Computed values

Compound; Space group; System; Method; Remark; Result; experimental value
Ba2TeF2; I4/mmm; n-type carriers; r²SCAN + SOC; -; "peak τ-scaled power factor σS²/τ at 300 K 3.6 ×10¹⁰ W/(m K² s); peak τ-scaled power factor σS²/τ at 600 K 12 ×10¹⁰ W/(m K² s); peak τ-scaled power factor σS²/τ at 900 K 25 ×10¹⁰ W/(m K² s)"; -
Sr2IrSn6; Amm2; -; DFT-r2SCAN; -; "ε′(633 nm) -1.2; Im(ε) at 633 nm 14"; -
amorphous Ta64La36 oxide; -; -; r²SCAN+rVV10; a learned potential made the glass; "harmonic c_V at 500 K 0.350 J/g·K; harmonic c_V at 600 K 0.361 J/g·K"; -
Cu3Au-type CrPt3; -; (110) in-plane biaxial strain of +0.75%; v2-sregTM; -; "density of states within about 0.2 eV of the Fermi energy 1.206 states/eV per atom; average v_F 2.856 10⁵ m/s; spin polarization ratio near the Fermi energy 51.64 %; highest spin moment of any atom 2.844 μ_B"; unstrained CrPt3 (Pm-3m): ordered moment 2.22 μB (for Cr, 300 K, ordered alloy)
C12H23PSe; P-1; -; DFT-r2SCAN; -; electronic band gap at the r2SCAN level without SOC 4.35 eV; -
Hf2TiO6; P4_2/mnm; -; DFT-r2SCAN; -; "volumetric mass density 7.82 g/cm3; energy relative to competing phases 50 meV per atom; cohesive energy E_c 7.42 eV/atom"; -
monocalcium gallate; Pbcm; -; DFT-r2SCAN; -; "Ga quadrupolar coupling magnitude 47.5 MHz; highest ν_NQR(Ga) 24.2 MHz"; -
Mo3S2Se4; -; 2D form; DFT-PBEsol; doubtful; ionization potential (IP) 5.3 eV; -
Zn2Ge2PAs3; C2; -; r²SCAN+D3(BJ); -; directionally averaged hole effective mass (harmonic mean) 0.145 mₑ; -
CaCu2AgZn2; P-3m1; -; SevenNet-l3i5 (machine-learned potential); -; frequency of the lowest Γ-point optical mode (negative values denote imaginary frequencies) 65.57 1/cm; -
In4BSb5; Imm2; -; DFT-PBEsol; -; "density of states within about 0.2 eV of the Fermi energy 0.062 states/eV per atom; G_Hill 24.05 GPa; Young's modulus E in the Hill approximation 61.83 GPa; Poisson's ratio (Hill) 0.285; Vickers hardness predicted by an empirical model 3.632 GPa; v_L (polycrystal) 3.697 km/s"; -
BaSrAg2Se2F2; P4mm; p-type carriers; r²SCAN + SOC; -; "absolute Seebeck coefficient S(T = 600 K) at doping level N = 1e+18 cm⁻³ 640 μV K⁻¹; absolute Seebeck coefficient S(T = 600 K) at doping level N = 1e+19 cm⁻³ 442 μV K⁻¹; absolute Seebeck coefficient S(T = 600 K) at doping level N = 1e+20 cm⁻³ 252 μV K⁻¹; absolute Seebeck coefficient S(T = 600 K) at doping level N = 1e+21 cm⁻³ 102 μV K⁻¹"; -
Br3Cl; P-1; -; r²SCAN+rVV10; -; "number of electrons in occupied 4p states per Br atom 4.9; band center ε_4p − E_VBM of occupied Br states -2.27 eV; number of electrons in occupied 3p states per Cl atom 5.2; band center ε_3p − E_VBM of occupied Cl states -2.51 eV"; -
Hf4PS5; C2/m; -; DFT-r2SCAN; -; "N(E_F) with SOC 0.32 per eV per atom; E_coh (SOC) 5.89 eV/atom"; -
Sr5Bi3H; I4/mcm; -; DFT-HSE06; -; "computed smallest direct gap 1.30 eV; computed band gap in the presence of spin-orbit coupling 0.40 eV; computed min. direct gap (incl. SOC) 0.87 eV"; -
Ti3TaAl2C2; P3m1; -; DFT-r2SCAN; -; interband ε_2 averaged over 800–2500 nm 28; -